Simulation summary

| formula | symmetry | case | theory | directionally averaged HSE06 κ_L at 300 K [W/m·K] | smallest principal value of the HSE06 BTE lattice thermal conductivity tensor at 300 K [W/m·K] | κ_L,max/κ_L,min at 300 K (HSE06, BTE) | average phonon broadening relative to mode frequency at 300 K from the BTE with the HSE06 hybrid functional [%] | wave-like tunneling fraction of κ_L at 300 K from the Boltzmann transport equation with HSE06 [%] |
|---|---|---|---|---|---|---|---|---|
| orthorhombic Cs2HfO3 | Cmcm, no. 63 | temperature: 300 | Boltzmann equation in the hybrid HSE06 | 1.16 | 0.54 | 4.04 | 6.70 | 18.00 |
| CaTiO2 | P63/mmc | temperature: 300 | Boltzmann equation in the hybrid HSE06 | 24.8 | 24.48 | 1.04 | 0.61 | 0.74 |